Computed values

With PBE0, we obtain for orthorhombic titanium(III) oxide chloride (space group #59) a C33 of 2.6 GPa, a C44 of 0.6 GPa and a C66 of 48.4 GPa.